First-principles data

- F6K2Te in P31c: r2SCAN electron effective mass 1.50 m0
- Ge3Mg6Sr2 in P-62m: r2SCAN Mg–Ge nearest-neighbor distance 2.67 angstrom, Sr–Mg nearest-neighbor distance 3.44 angstrom
- SrPdZnGa2 in I-4m2: r2SCAN theoretical density 6.55 g/cm3, hydrostatic bulk modulus 68.7 GPa
- Sn2TeS3 in C2/m, S on Sn's site, site 4i at 0.25 0 0.5: HSE06 (remark: further charges may be stable) trap level Et − Ev (0/+2) 0.29 eV, trap depth Ec − Et (0/+2) 0.76 eV
- NaInHfF6 in P312: PBEsol low-frequency dielectric constant 11.9
- Ga2Yb in P63/mmc: r2SCAN vibrational contribution to the free energy at 50 K 23 meV/atom, vibrational contribution to the free energy at 100 K 17 meV/atom, vibrational contribution to the free energy at 200 K -7 meV/atom, vibrational contribution to the free energy at 298 K -43 meV/atom, vibrational contribution to the free energy at 600 K -197 meV/atom, vibrational contribution to the free energy at 1000 K -461 meV/atom
- monoclinic ZrO2 in P21/c: an optimally tuned hybrid (PBE-based) optimally tuned short-range exact-exchange fraction 24.5 %, second central moment of the Wannier function used in the tuning procedure 1.11 Å²
- Al2InMg9 in P4/mmm: HSE06 mean density of states in a window of roughly ±0.4 eV centred on EF 0.347 states/eV per atom
- Cs2KRbTe6 in Cm: PET-OMAD-S (machine-learned potential) enthalpy of formation -0.72 eV per atom
- tetragonal copper cadmium germanium selenide: SOGGA cell volume per atom 22.4 Å^3/atom
- Ca2P2Se6 in P21/c: r2SCAN theoretical density 4.04 g/cm3, formation energy ΔEcp relative to the most competing phases -83 meV/atom, cohesive energy 3.67 eV per atom
- AlRh4Zn2Zr in P4/mmm: r2SCAN bulk elastic modulus 198 GPa
- HLiMnO7P2 in P-1: r2SCAN+U separation of the two highest valence bands in the VBM spin channel 0.00 eV
- La2Pt3RhSi4 in P-4m2: r2SCAN DOS(EF) (with SOC) 0.47 per eV per atom, atomization energy per atom with SOC 5.88 eV per atom
- CoCr in Pm-3m: PBEsol (remark: doubtful) mean density of states in a window of roughly ±0.4 eV centred on EF 0.980 states/eV per atom, electron spin polarization in an energy window around EF 55.18 %, Hill shear modulus 116.4 GPa, Hill Young's modulus EH 301.2 GPa, maximum local spin moment 1.622 μ_B, ν_VRH 0.293
- Al5La4Ni2 in P2/m: r2SCAN PDOS(EF) of lanthanum 5d orbitals per eV per atom of La 0.82, PDOS(EF) of lanthanum 4f orbitals per eV per atom of La 0.10, PDOS(EF) of nickel 3d orbitals per eV per atom of Ni 0.33, PDOS(EF) of aluminum 3p orbitals per eV per atom of Al 0.52
- KLuSe2 in P-3m1: RS-DDH theoretical direct band gap 3.862 eV
- C14 Nb2Ni3Si: r2SCAN PDOS(EF) of niobium 4d orbitals per eV per atom of Nb 0.82, PDOS(EF) of nickel 3d orbitals per eV per atom of Ni 0.41, PDOS(EF) of silicon 3p orbitals per eV per atom of Si 0.19
- Na2SnTeO6 in P21/c: r2SCAN low-frequency dielectric constant 12.1
- Ga2Al2B3As7 in R3m, at 10 GPa: r2SCAN cell volume per atom 17.2 Å^3/atom
- AlC3Ta4 MAX phase: vdW-DF3-opt2 elastic tensor component C33 382 GPa, elastic tensor component C44 178 GPa, elastic tensor component C66 150 GPa
- C12H16ClN5O2S in P-1: r2SCAN+rVV10 unsigned quadrupole coupling constant (QCC) of Cl 10.8 MHz, highest-frequency Cl NQR line 5.40 MHz
- Mg2ZnSeS2 in Cmc21, (100) surface, ending in ZnSe over S, from the bulk band edges: r2SCAN E_vac − E_VBM 6.84 eV
- TiNb2Ir in Ama2: r2SCAN mean Bader effective charge QB of Ti 1.20 e, mean Bader effective charge QB of Nb 0.62 e, mean Bader effective charge QB of Ir -2.43 e
- barium indium oxide in P4/mmm: MS2 (remark: doubtful: it includes the strain energy of another functional's geometry) enthalpy of formation -2.07 eV per atom
- Ag2MgS4Si in I-4: HSE06 theoretical min. direct gap 3.18 eV, theoretical band gap with SOC 2.91 eV
- As2La2SSc4 in Cm, under biaxial strain of -0.8% in the (001) plane: PET-OMat-S (machine-learned potential) cell volume per atom 24.0 Å^3/atom
- BaMn(SeO4)2 in R-3, at 300 K: r2SCAN+U phonon frequency at 50% of cumulative κ_lat (grain size 100 nm) 61 cm-1, phonon frequency at 90% of cumulative κ_lat (grain size 100 nm) 166 cm-1
- FeO6RaTe in P312: r2SCAN+U shifted to the HSE06 gap theoretical E_onset − Eg 0.08 eV, maximum theoretical PV efficiency for a 0.5-micrometer-thick absorber (direct absorption only) 25.5 %
- GaIr3La6 in P21/m: r2SCAN Vzz(Ga) 5.29 ×10²¹ V/m², asymmetry parameter of the electric field gradient at Ga 0.95, unsigned quadrupole coupling constant (QCC) of Ga 21.9 MHz, highest-frequency Ga NQR line 12.5 MHz
- cesium hexafluorobromate(V) in R-3m, +2.25% biaxial (11-20) strain at constant perpendicular cell length: HSE06 wavenumber of the lowest-lying optical phonon at the Brillouin zone centre (negative if imaginary) -26.73 cm-1
- GeMnO12S3 in R3c: r2SCAN+U and HSE06 elastic constant C11 90.7 GPa, elastic constant C12 28.5 GPa, elastic constant C13 80.2 GPa, elastic constant C33 166 GPa, elastic constant C44 55.1 GPa, elastic constant C14 -17.5 GPa